Simulation summary

Compound & Space group & Theory & Remark & Result \\
\hline
Mn2Ru(CN)6 (manganese(II) hexacyanoruthenate(II)) & P-31m & r2SCAN & - & heat of formation -0.02 eV atom⁻¹ \\
MnAu8In2 & Immm & r2SCAN & - & Mn-projected spin moment magnitude from a calculation with spin-orbit coupling 4.32 μB; net μ_spin (SOC) 4.48 μB per formula unit \\
Ca2Co3NiSi4 & C222 & PBEsol & - & theoretical band-gap energy 0.00 eV \\
amorphous silicon calcium aluminum oxynitride (Si0.65Ca0.24Al0.11O0.906N0.532) & - & r2SCAN+rVV10 & a learned potential made the glass; this method failed its lab check; its conductivities tend to be low & κ_AF at 300 K 0.999 W/m·K; thermal diffusivity coefficient at 300 K 0.484 mm²/s \\